compound & symmetry & functional & remark & CoNiGa$_{2}$–CoNiHg$_{2}$ mixing energy (P4/mmm endmembers as reference) [meV/atom] \\
\hline
Co-Ni-Ga-Hg compound Co$_{2}$Ni$_{2}$GaHg$_{3}$ & Fmmm & MACE-MPA-0 (machine-learned potential) & doubtful: the cell and its end members may not have kept one structure & 56.07 \\